DFT (r2SCAN) gives tetragonal PrVO$_{4}$ (I4$_{1}$/amd) a hole Fröhlich polaron binding energy of 382 meV and an electron polaron binding energy (Fröhlich model) of 162 meV.

r²SCAN+U gives Ba2FePdO6 (Fm-3m) a slope of ln(magnetic moment) vs. ln(volume) of 0.14 and an inverse volume compressibility of 153 GPa.

DFT (r2SCAN) gives Sc$_{8}$C$_{3}$P$_{2}$ (C2/m) a magnetic polarization J of 0.098 T and a P(E$_{F}$) of 6 %.

r²SCAN+rVV10 gives Ir$_{2}$VTe$_{2}$ (Pnma) a sliding energy barrier of 2.71 meV/Å^2 and a sliding energy barrier (higher value if there are two interlayer gaps) of 2.71 meV/Å^2.